First-principles data

Zn5HgSe2Te4 (P3m1) by GGA-PBE → volume of the unit cell (12 atoms) 344.0 Å³